Calculated properties

Within r²SCAN+rVV10, amorphous Si46N40H14 at 2.864 g/cm³ (remark: a learned potential made the glass) is found to have a Cahill–Pohl κ_min at 300 K of 1.6 W/m-K, a high-temperature amorphous limit of thermal conductivity (Cahill–Pohl) of 2.3 W/m-K, a longitudinal acoustic (LA) sound velocity v_LA of 9.52 km s⁻¹ and a shear-wave velocity V_S of 5.41 km s⁻¹.

non-crystalline Ge₂₅Se₅₀Te₂₅ was studied in r²SCAN+rVV10 (remark: a learned potential made the glass; its conductivities tend to be high), where its Cahill–Pohl κ_min at 300 K equals 0.25 W/m-K, its high-temperature amorphous limit of thermal conductivity (Cahill–Pohl) equals 0.26 W/m-K, its longitudinal acoustic (LA) sound velocity v_LA equals 2.21 km s⁻¹ and its shear-wave velocity V_S equals 1.22 km s⁻¹.

Within r²SCAN+rVV10, non-crystalline Si₄₆C₄₇H₇ (density 2.672 g/cm³) (remark: a learned potential made the glass) is found to have a Cahill–Pohl κ_min at 300 K of 1.6 W/m-K, a high-temperature amorphous limit of thermal conductivity (Cahill–Pohl) of 2.5 W/m-K, a longitudinal acoustic (LA) sound velocity v_LA of 10.1 km s⁻¹ and a shear-wave velocity V_S of 6.39 km s⁻¹.

non-crystalline Sb₂₄As₁₇Se₅₁Te₈ was studied in r²SCAN+rVV10 (remark: a learned potential made the glass; its conductivities tend to be high), where its Cahill–Pohl κ_min at 300 K equals 0.26 W/m-K, its high-temperature amorphous limit of thermal conductivity (Cahill–Pohl) equals 0.26 W/m-K, its longitudinal acoustic (LA) sound velocity v_LA equals 2.23 km s⁻¹ and its shear-wave velocity V_S equals 1.16 km s⁻¹.